{"compound": "Sc₂IrGe₂", "space_group": "P4/mbm", "method": "r2SCAN", "E_hull [meV atom⁻¹]": 9, "cohesive energy [eV/atom]": 5.56, "DOS(E_F) [per eV per atom]": 0.53, "Sommerfeld constant without mass enhancement [mJ/(mol K²)]": 6.25, "calculated density [g/cm^3]": 8.20, "DFT+SOC formation energy [eV/atom]": -0.963}
{"compound": "Mg₆GaSi", "space_group": "Amm2", "method": "r2SCAN", "E_hull [meV atom⁻¹]": 98, "cohesive energy [eV/atom]": 2.26, "DOS(E_F) [per eV per atom]": 0.38, "Sommerfeld constant without mass enhancement [mJ/(mol K²)]": 7.04, "calculated density [g/cm^3]": 2.50}
{"compound": "RhTe", "space_group": "P2₁/c", "method": "r2SCAN", "E_hull [meV atom⁻¹]": 0.0, "cohesive energy [eV/atom]": 4.25, "DOS(E_F) [per eV per atom]": 0.47, "Sommerfeld constant without mass enhancement [mJ/(mol K²)]": 2.22, "calculated density [g/cm^3]": 9.37, "DFT+SOC formation energy [eV/atom]": -0.383}
{"compound": "ScMgNiGa", "space_group": "F-43m", "method": "r2SCAN", "E_hull [meV atom⁻¹]": 126, "cohesive energy [eV/atom]": 3.69, "DOS(E_F) [per eV per atom]": 0.58, "Sommerfeld constant without mass enhancement [mJ/(mol K²)]": 5.48, "calculated density [g/cm^3]": 5.06}
{"compound": "Ba₆PdPtAu", "space_group": "P-31c", "method": "r2SCAN", "E_hull [meV atom⁻¹]": 5, "cohesive energy [eV/atom]": 3.40, "DOS(E_F) [per eV per atom]": 0.56, "Sommerfeld constant without mass enhancement [mJ/(mol K²)]": 11.79, "calculated density [g/cm^3]": 5.35, "DFT+SOC formation energy [eV/atom]": -0.558}
{"compound": "La₂Co₂Rh₃B₄", "space_group": "Fmmm", "method": "r2SCAN", "E_hull [meV atom⁻¹]": 11, "cohesive energy [eV/atom]": 5.91, "DOS(E_F) [per eV per atom]": 0.37, "Sommerfeld constant without mass enhancement [mJ/(mol K²)]": 9.6, "calculated density [g/cm^3]": 8.50}
{"compound": "CaNi6Sn6", "space_group": "Immm", "method": "r2SCAN", "E_hull [meV atom⁻¹]": 73, "cohesive energy [eV/atom]": 4.05, "DOS(E_F) [per eV per atom]": 0.59, "Sommerfeld constant without mass enhancement [mJ/(mol K²)]": 18.1, "calculated density [g/cm^3]": 8.53, "DFT+SOC formation energy [eV/atom]": -0.232}
{"compound": "Ag8Sb", "space_group": "I4/mmm", "method": "r2SCAN", "E_hull [meV atom⁻¹]": 30, "cohesive energy [eV/atom]": 2.80, "DOS(E_F) [per eV per atom]": 0.27, "Sommerfeld constant without mass enhancement [mJ/(mol K²)]": 5.67, "calculated density [g/cm^3]": 10, "DFT+SOC formation energy [eV/atom]": 0.031}
{"compound": "Sr₃Pd₂₀P₆", "space_group": "Fm-3m", "method": "r2SCAN", "E_hull [meV atom⁻¹]": 35, "cohesive energy [eV/atom]": 4.37, "DOS(E_F) [per eV per atom]": 0.35, "Sommerfeld constant without mass enhancement [mJ/(mol K²)]": 23.5, "calculated density [g/cm^3]": 9.19}
{"compound": "Ti₄AuInN₂", "space_group": "P-6m2", "method": "r2SCAN", "E_hull [meV atom⁻¹]": 18, "cohesive energy [eV/atom]": 5.48, "DOS(E_F) [per eV per atom]": 0.55, "Sommerfeld constant without mass enhancement [mJ/(mol K²)]": 10.32, "calculated density [g/cm^3]": 7.97, "DFT+SOC formation energy [eV/atom]": -1.226}
{"compound": "CsRbAs", "space_group": "Pmma", "method": "r²SCAN+rVV10", "E_hull [meV atom⁻¹]": 48, "cohesive energy [eV/atom]": 2.02, "DOS(E_F) [per eV per atom]": 0.35, "Sommerfeld constant without mass enhancement [mJ/(mol K²)]": 2.49, "calculated density [g/cm^3]": 3.80}
{"compound": "Cu₃Au₄Al₂", "space_group": "C2/m", "method": "r2SCAN", "E_hull [meV atom⁻¹]": 23, "cohesive energy [eV/atom]": 3.83, "DOS(E_F) [per eV per atom]": 0.27, "Sommerfeld constant without mass enhancement [mJ/(mol K²)]": 5.67, "calculated density [g/cm^3]": 12.78, "DFT+SOC formation energy [eV/atom]": -0.229}
{"compound": "Ba₂Pt₉Al₁₆", "space_group": "Immm", "method": "r2SCAN", "E_hull [meV atom⁻¹]": 8, "cohesive energy [eV/atom]": 5.15, "DOS(E_F) [per eV per atom]": 0.36, "Sommerfeld constant without mass enhancement [mJ/(mol K²)]": 22.7, "calculated density [g/cm^3]": 8.67, "DFT+SOC formation energy [eV/atom]": -0.968}
{"compound": "K₃Cu₂RhF₉", "space_group": "C2/m", "method": "r²SCAN+U", "E_hull [meV atom⁻¹]": 50, "DOS(E_F) [per eV per atom]": 0.06, "Sommerfeld constant without mass enhancement [mJ/(mol K²)]": 2.2, "calculated density [g/cm^3]": 4.20}
{"compound": "HfMo₂Al₂", "space_group": "P4/mbm", "method": "r2SCAN", "E_hull [meV atom⁻¹]": 84, "cohesive energy [eV/atom]": 5.25, "DOS(E_F) [per eV per atom]": 0.31, "Sommerfeld constant without mass enhancement [mJ/(mol K²)]": 3.70, "calculated density [g/cm^3]": 8.61, "DFT+SOC formation energy [eV/atom]": -0.293}
{"compound": "Ti₅FeZn₄", "space_group": "P4/mmm", "method": "r2SCAN", "E_hull [meV atom⁻¹]": 21, "cohesive energy [eV/atom]": 3.63, "DOS(E_F) [per eV per atom]": 0.38, "Sommerfeld constant without mass enhancement [mJ/(mol K²)]": 9.0, "calculated density [g/cm^3]": 6.15}
{"compound": "Y2CoIr3Si4", "space_group": "P-4m2", "method": "r2SCAN", "E_hull [meV atom⁻¹]": 59, "cohesive energy [eV/atom]": 6.31, "DOS(E_F) [per eV per atom]": 0.51, "Sommerfeld constant without mass enhancement [mJ/(mol K²)]": 12.1, "calculated density [g/cm^3]": 9.51, "DFT+SOC formation energy [eV/atom]": -1.010}
{"compound": "CrMn₆SnN₂", "space_group": "P4/mmm", "method": "r2SCAN", "E_hull [meV atom⁻¹]": 37, "cohesive energy [eV/atom]": 3.88, "DOS(E_F) [per eV per atom]": 0.43, "Sommerfeld constant without mass enhancement [mJ/(mol K²)]": 10.2, "calculated density [g/cm^3]": 6.66, "DFT+SOC formation energy [eV/atom]": -0.309}
{"compound": "LaNi₂Zn₉", "space_group": "I4₁/amd", "method": "r2SCAN", "E_hull [meV atom⁻¹]": 0.0, "cohesive energy [eV/atom]": 2.52, "DOS(E_F) [per eV per atom]": 0.58, "Sommerfeld constant without mass enhancement [mJ/(mol K²)]": 16.4, "calculated density [g/cm^3]": 7.79}
{"compound": "Y₈P₃NTe₄", "space_group": "R-3m", "method": "r2SCAN", "E_hull [meV atom⁻¹]": 88, "cohesive energy [eV/atom]": 5.28, "DOS(E_F) [per eV per atom]": 0.36, "Sommerfeld constant without mass enhancement [mJ/(mol K²)]": 13.6, "calculated density [g/cm^3]": 5.57, "DFT+SOC formation energy [eV/atom]": -1.712}
{"compound": "HfNbAl₄", "space_group": "F-43m", "method": "r2SCAN", "E_hull [meV atom⁻¹]": 54, "cohesive energy [eV/atom]": 4.96, "DOS(E_F) [per eV per atom]": 0.33, "Sommerfeld constant without mass enhancement [mJ/(mol K²)]": 4.62, "calculated density [g/cm^3]": 6.40, "DFT+SOC formation energy [eV/atom]": -0.436}
{"compound": "V₆AlSn", "space_group": "Pm-3", "method": "r2SCAN", "E_hull [meV atom⁻¹]": 59, "cohesive energy [eV/atom]": 4.51, "DOS(E_F) [per eV per atom]": 0.81, "Sommerfeld constant without mass enhancement [mJ/(mol K²)]": 15.28, "calculated density [g/cm^3]": 6.22, "DFT+SOC formation energy [eV/atom]": -0.153}
{"compound": "SrMgPd₂", "space_group": "R-3m", "method": "r2SCAN", "E_hull [meV atom⁻¹]": 67, "cohesive energy [eV/atom]": 3.52, "DOS(E_F) [per eV per atom]": 0.42, "Sommerfeld constant without mass enhancement [mJ/(mol K²)]": 4.00, "calculated density [g/cm^3]": 5.82}
{"compound": "Pd₁₂CuAl₃", "space_group": "P4/mmm", "method": "r2SCAN", "E_hull [meV atom⁻¹]": 60, "cohesive energy [eV/atom]": 4.46, "DOS(E_F) [per eV per atom]": 0.83, "Sommerfeld constant without mass enhancement [mJ/(mol K²)]": 31.4, "calculated density [g/cm^3]": 10.23}
{"compound": "Sm₃Rh₄Sn₁₃", "space_group": "Pm-3n", "method": "r2SCAN", "remark": "4f levels left out", "E_hull [meV atom⁻¹]": 0.0, "DOS(E_F) [per eV per atom]": 0.32, "Sommerfeld constant without mass enhancement [mJ/(mol K²)]": 14.8, "calculated density [g/cm^3]": 8.72, "DFT+SOC formation energy [eV/atom]": -0.565}
{"compound": "Ni₂Rh₂Ir₅", "space_group": "C2/m", "method": "r2SCAN", "E_hull [meV atom⁻¹]": 51, "cohesive energy [eV/atom]": 6.17, "DOS(E_F) [per eV per atom]": 1.05, "Sommerfeld constant without mass enhancement [mJ/(mol K²)]": 22.32, "calculated density [g/cm^3]": 17.65, "DFT+SOC formation energy [eV/atom]": 0.014}
{"compound": "Rh₂ZnGa", "space_group": "P4/mmm", "method": "r2SCAN", "E_hull [meV atom⁻¹]": 13, "cohesive energy [eV/atom]": 4.46, "DOS(E_F) [per eV per atom]": 0.27, "Sommerfeld constant without mass enhancement [mJ/(mol K²)]": 2.52, "calculated density [g/cm^3]": 10.6}
{"compound": "La₆Te₃SeS₂", "space_group": "C2/m", "method": "r²SCAN+rVV10", "E_hull [meV atom⁻¹]": 3, "cohesive energy [eV/atom]": 5.60, "DOS(E_F) [per eV per atom]": 0.34, "Sommerfeld constant without mass enhancement [mJ/(mol K²)]": 9.6, "calculated density [g/cm^3]": 6.30, "DFT+SOC formation energy [eV/atom]": -2.116}
{"compound": "Pt2InSe3", "space_group": "P-3m1", "method": "r2SCAN", "E_hull [meV atom⁻¹]": 13, "cohesive energy [eV/atom]": 4.07, "DOS(E_F) [per eV per atom]": 0.23, "Sommerfeld constant without mass enhancement [mJ/(mol K²)]": 3.30, "calculated density [g/cm^3]": 9.47, "DFT+SOC formation energy [eV/atom]": -0.500}
{"compound": "Ti₄AuC₂S", "space_group": "P-6m2", "method": "r2SCAN", "E_hull [meV atom⁻¹]": 24, "cohesive energy [eV/atom]": 6.11, "DOS(E_F) [per eV per atom]": 0.59, "Sommerfeld constant without mass enhancement [mJ/(mol K²)]": 11.12, "calculated density [g/cm^3]": 7.00, "DFT+SOC formation energy [eV/atom]": -1.079}
{"compound": "Ba₂Ag₅Al₄Ge", "space_group": "Amm2", "method": "r2SCAN", "E_hull [meV atom⁻¹]": 13, "cohesive energy [eV/atom]": 3.37, "DOS(E_F) [per eV per atom]": 0.29, "Sommerfeld constant without mass enhancement [mJ/(mol K²)]": 8.3, "calculated density [g/cm^3]": 6.20}
{"compound": "TiV₃", "space_group": "Fm-3m", "method": "r2SCAN", "E_hull [meV atom⁻¹]": 21, "cohesive energy [eV/atom]": 4.67, "DOS(E_F) [per eV per atom]": 1.18, "Sommerfeld constant without mass enhancement [mJ/(mol K²)]": 11.16, "calculated density [g/cm^3]": 5.59, "experimental value": "V0.75Ti0.25 (alloy, bcc, Im-3m): Sommerfeld coefficient 10.6 mJ/(mol K²) (normal state)"}